With DFT (r2SCAN), we obtain for MgAu₂Al₂ in Pmmn, No. 59 an elastic modulus c11 of 174 GPa, an elastic modulus c12 of 55.6 GPa, an elastic modulus c13 of 84.4 GPa, an elastic modulus c22 of 174 GPa, an elastic modulus c23 of 80.4 GPa and an elastic modulus c33 of 146 GPa.
With DFT (r2SCAN), we obtain for LaBiO3 in C2/c an elastic modulus c11 of 88.5 GPa, an elastic modulus c12 of 24.0 GPa, an elastic modulus c13 of 48.9 GPa, an elastic modulus c22 of 59.0 GPa, an elastic modulus c23 of 37.2 GPa and an elastic modulus c33 of 117 GPa.
Calculations on narsarsukite (Na₂TiSi₄O₁₁) with DFT (r2SCAN) yield an elastic modulus c16 of -1.6 GPa.
Calculations on PdSi₃As₂ in P1, No. 1 with DFT (r2SCAN) yield an elastic modulus c24 of -21.0 GPa, an elastic modulus c25 of -20.0 GPa, an elastic modulus c26 of 6.6 GPa, an elastic modulus c34 of 11.4 GPa, an elastic modulus c35 of 13.9 GPa and an elastic modulus c36 of -5.2 GPa.
Calculations on CsRbGeS₃ in C2/m, No. 12 with r2SCAN+rVV10 yield an elastic modulus c44 of 6.0 GPa, an elastic modulus c55 of 13.4 GPa, an elastic modulus c66 of 4.1 GPa, an elastic modulus c15 of 7.8 GPa, an elastic modulus c25 of -0.5 GPa and an elastic modulus c35 of -2.5 GPa.
With DFT (r2SCAN), we obtain for Ta₃Ga₂C in P4₁32, No. 213 an elastic modulus c11 of 359 GPa, an elastic modulus c12 of 151 GPa and an elastic modulus c44 of 131 GPa.
Calculations on CuMnVS₄ in Imma, No. 74 with DFT (r2SCAN) yield an elastic modulus c11 of 149 GPa, an elastic modulus c12 of 58.0 GPa, an elastic modulus c13 of 68.2 GPa, an elastic modulus c22 of 152 GPa, an elastic modulus c23 of 72.7 GPa and an elastic modulus c33 of 138 GPa.
With r2SCAN+rVV10, we obtain for C₁₀H₁₀ClNO in P2₁, No. 4 an elastic modulus c44 of 6.5 GPa, an elastic modulus c55 of 9.6 GPa, an elastic modulus c66 of 6.1 GPa, an elastic modulus c15 of -3.4 GPa, an elastic modulus c25 of 4.1 GPa and an elastic modulus c35 of -5.5 GPa.
Calculations on Cu7Ag in Pmmm with DFT (r2SCAN) yield an elastic modulus c11 of 225 GPa, an elastic modulus c12 of 143 GPa, an elastic modulus c13 of 96.5 GPa, an elastic modulus c22 of 168 GPa, an elastic modulus c23 of 142 GPa and an elastic modulus c33 of 201 GPa.
With r2SCAN+U, we obtain for NiTiO₃ in P1, No. 1 an elastic modulus c45 of -5.5 GPa, an elastic modulus c46 of -1.0 GPa and an elastic modulus c56 of 1.5 GPa.
With DFT (r2SCAN), we obtain for SrPdGe₂Si in I4mm, No. 107 an elastic modulus c11 of 119 GPa, an elastic modulus c12 of 65.4 GPa, an elastic modulus c13 of 67.9 GPa, an elastic modulus c33 of 127 GPa, an elastic modulus c44 of 45.7 GPa and an elastic modulus c66 of 37.7 GPa.
Calculations on La₈P₄S₃ in C2/m, No. 12 with r2SCAN+rVV10 yield an elastic modulus c46 of 0.2 GPa.
With r2SCAN+rVV10, we obtain for CaYBi in I4/mmm an elastic modulus c11 of 68.9 GPa, an elastic modulus c12 of 22.2 GPa, an elastic modulus c13 of 27.9 GPa, an elastic modulus c33 of 94.8 GPa, an elastic modulus c44 of 24.8 GPa and an elastic modulus c66 of 35.1 GPa.
Calculations on InGa₂Sb₃ in Cc, No. 9 with r2SCAN+rVV10 yield an elastic modulus c46 of -8.3 GPa.
With r2SCAN+U, we obtain for 2H-BaMnO₃ in P6₃/mmc, No. 194 an elastic modulus c11 of 165 GPa, an elastic modulus c12 of 62.8 GPa, an elastic modulus c13 of 28.4 GPa, an elastic modulus c33 of 274 GPa and an elastic modulus c44 of 3.8 GPa.
With r2SCAN+rVV10, we obtain for XeNO₃F in P2₁/c, No. 14 an elastic modulus c44 of 9.2 GPa, an elastic modulus c55 of 6.4 GPa, an elastic modulus c66 of 10.2 GPa, an elastic modulus c15 of 0.2 GPa, an elastic modulus c25 of -1.9 GPa and an elastic modulus c35 of -0.7 GPa.
Calculations on MgAl₂SnO₆ in R3, No. 146 with DFT (r2SCAN) yield an elastic modulus c15 of -1.3 GPa.
Calculations on CoPd₄Pt in C2/m, No. 12 with DFT (r2SCAN) yield an elastic modulus c44 of 62.7 GPa, an elastic modulus c55 of 61.3 GPa, an elastic modulus c66 of 78.4 GPa, an elastic modulus c15 of 24.6 GPa, an elastic modulus c25 of -23.4 GPa and an elastic modulus c35 of -4.1 GPa.
Calculations on Hf₃Pd₂Al₄ in C2/m, No. 12 with DFT (r2SCAN) yield an elastic modulus c11 of 247 GPa, an elastic modulus c12 of 85.1 GPa, an elastic modulus c13 of 87.2 GPa, an elastic modulus c22 of 252 GPa, an elastic modulus c23 of 96.2 GPa and an elastic modulus c33 of 218 GPa.
Calculations on SnGeS₂ in Pmn2₁, No. 31 with r2SCAN+rVV10 yield an elastic modulus c11 of 90.7 GPa, an elastic modulus c12 of 16.6 GPa, an elastic modulus c13 of 34.7 GPa, an elastic modulus c22 of 49.7 GPa, an elastic modulus c23 of 15.1 GPa and an elastic modulus c33 of 38.8 GPa.
With DFT (r2SCAN), we obtain for Sc₂Fe₂C₃ in C2/m, No. 12 an elastic modulus c44 of 100 GPa, an elastic modulus c55 of 56.7 GPa, an elastic modulus c66 of 133 GPa, an elastic modulus c15 of -21.2 GPa, an elastic modulus c25 of 2.3 GPa and an elastic modulus c35 of 25.3 GPa.
Calculations on Mg₃PtAg in Cmcm, No. 63 with DFT (r2SCAN) yield an elastic modulus c44 of 59.5 GPa, an elastic modulus c55 of 13.7 GPa and an elastic modulus c66 of 59.5 GPa.
Calculations on C₆H₄BrNO in P2₁/c, No. 14 with r2SCAN+rVV10 yield an elastic modulus c11 of 38.2 GPa, an elastic modulus c12 of 7.8 GPa, an elastic modulus c13 of 6.9 GPa, an elastic modulus c22 of 35.4 GPa, an elastic modulus c23 of 1.1 GPa and an elastic modulus c33 of 17.9 GPa.
Calculations on TaRhIr in P6₃/mmc, No. 194 with DFT (r2SCAN) yield an elastic modulus c11 of 491 GPa, an elastic modulus c12 of 266 GPa, an elastic modulus c13 of 161 GPa, an elastic modulus c33 of 521 GPa and an elastic modulus c44 of 79.6 GPa.
With DFT (r2SCAN), we obtain for CaCu2Ga3 in P6/mmm an elastic modulus c11 of 148 GPa, an elastic modulus c12 of 49.1 GPa, an elastic modulus c13 of 47.4 GPa, an elastic modulus c33 of 202 GPa and an elastic modulus c44 of 59.3 GPa.
With DFT (r2SCAN), we obtain for Sc₂Pt₃Cu₂ in C2/m, No. 12 an elastic modulus c46 of 19.8 GPa.
With DFT (r2SCAN), we obtain for Cu₄FeGe₂S₇ in C2, No. 5 an elastic modulus c44 of 51.6 GPa, an elastic modulus c55 of 31.4 GPa, an elastic modulus c66 of 50.7 GPa, an elastic modulus c15 of -13.3 GPa, an elastic modulus c25 of -2.4 GPa and an elastic modulus c35 of 11.4 GPa.
Calculations on BaB₂Te₂S₆ in P1̄, No. 2 with r2SCAN+rVV10 yield an elastic modulus c24 of 1.1 GPa, an elastic modulus c25 of 1.8 GPa, an elastic modulus c26 of -2.6 GPa, an elastic modulus c34 of -11.2 GPa, an elastic modulus c35 of 4.3 GPa and an elastic modulus c36 of 2.6 GPa.
Calculations on FeCl2 in C2/m with r2SCAN+U+rVV10 yield an elastic modulus c11 of 75.2 GPa, an elastic modulus c12 of 21.6 GPa, an elastic modulus c13 of 10.4 GPa, an elastic modulus c22 of 83.7 GPa, an elastic modulus c23 of 9.9 GPa and an elastic modulus c33 of 28.2 GPa.
With r2SCAN+U+rVV10, we obtain for VNCl₄ in P1̄, No. 2 an elastic modulus c11 of 49.9 GPa, an elastic modulus c12 of 7.6 GPa, an elastic modulus c13 of 10.7 GPa, an elastic modulus c22 of 22.4 GPa, an elastic modulus c23 of 8.6 GPa and an elastic modulus c33 of 19.1 GPa.
Calculations on CaCuSn in Imm2, No. 44 with DFT (r2SCAN) yield an elastic modulus c11 of 129 GPa, an elastic modulus c12 of 29.3 GPa, an elastic modulus c13 of 45.6 GPa, an elastic modulus c22 of 92.8 GPa, an elastic modulus c23 of 35.3 GPa and an elastic modulus c33 of 110 GPa.
With DFT (r2SCAN), we obtain for Y₃Pt₄Zn₄ in Immm, No. 71 an elastic modulus c11 of 158 GPa, an elastic modulus c12 of 117 GPa, an elastic modulus c13 of 94.8 GPa, an elastic modulus c22 of 144 GPa, an elastic modulus c23 of 87.0 GPa and an elastic modulus c33 of 176 GPa.